Computed values

crystal	symmetry	theory	maximum spin moment within an atomic sphere [μB]
CrPd6Ag	P4/mmm, no. 123	r2SCAN	3.29
MnCu6Ge2	C2/m, no. 12	r2SCAN	3.73